compound, symmetry, method, electronic heat capacity coefficient γ [mJ/(mol K²)]
CoCu₄In₃, P3m1, PBEsol+DMFT, 22.272
NbVAl, Imma, PBEsol+DMFT, 8.541
Co₃Pt₃TiW, P4̄m2, PBEsol+DMFT, 56.088
Nb₂Ta₃, R3̄m, PBEsol+DMFT, 14.750
Cu₃Ni₈, C2/m, PBEsol+DMFT, 142.3
GdCo2IrPt2, Imma, PBEsol+DMFT, 48.282
Hf6VCrMn8, I4/mmm, PBEsol+DMFT, 46.40
Pt2Co3Ni2Al7, P2/m, PBEsol+DMFT, 35.66